First-principles data

DFT-r2SCAN predicts that V5PS3 (Cm) has a unit-cell volume (18 atoms) of 257.0 Å³ and a volume per atom of 14.28 Å³.
DFT (LDA) gives cubic tungsten trisulfide (Pm-3m, no. 221) a unit-cell volume (Z = 1) of 97.93 Å³.
PET-OMat-S (machine-learned potential) predicts that trigonal LiCrOS (P3m1, no. 156) (remark: not the ground state) has a unit-cell volume (Z = 1) of 50.94 Å³ and a volume per atom of 12.73 Å³.
DFT-PBEsol predicts that β-scandium has a unit-cell volume of 47.73 Å³, a number of atoms in the cell of 2 and a volume per atom of 23.87 Å³.
r2SCAN+U gives orthorhombic yttrium orthoferrite (Pnma, no. 62) a unit-cell volume of 225.8 Å³, a number of atoms in the cell of 20 and a volume per atom of 11.29 Å³.
DFT-r2SCAN gives trigonal Si3GeSn2 (P3m1, no. 156) a unit-cell volume (6 atoms) of 151.2 Å³.
MS2 predicts that C15 TaCo2 has a unit-cell volume (24 atoms) of 303.4 Å³.
r2SCAN+D3(BJ) predicts that trigonal Hf2Sn3S10 (P-3m1, no. 164) has a unit-cell volume (15 atoms) of 341.2 Å³.
PET-OMat-S+D3(BJ) (machine-learned potential) gives hexagonal palladium dioxide (P63mc, no. 186) a unit-cell volume (6 atoms) of 69.18 Å³ and a volume per atom of 11.53 Å³.
DFT-HSE06 gives cubic VRhSb (F-43m, no. 216) a unit-cell volume (Z = 4) of 224.7 Å³.
PW91 predicts that AgS (C2/c) has a unit-cell volume of 164.9 Å³ and a number of atoms in the cell of 8.
DFT-HSE06 predicts that rhombohedral Li2TlAsI6 (R-3, no. 148) has a unit-cell volume (hexagonal axes, Z = 3) of 1149 Å³.
CHGNet 0.3.0 (machine-learned potential) predicts that silicon-II has a unit-cell volume of 61.38 Å³ and a number of atoms in the cell of 4.
DFT-PBE predicts that Pt3PdGeSi3 (Pm) has a unit-cell volume of 125.4 Å³, a number of formula units Z of 1 and a volume per atom of 15.68 Å³.
r2SCAN+rVV10 gives TiGaAl2 (I4/mmm) a unit-cell volume (8 atoms) of 124.2 Å³.
DFT-PBEsol gives orthorhombic Ta2NbMoP4 (Pmm2, no. 25) a unit-cell volume (8 atoms) of 121.2 Å³.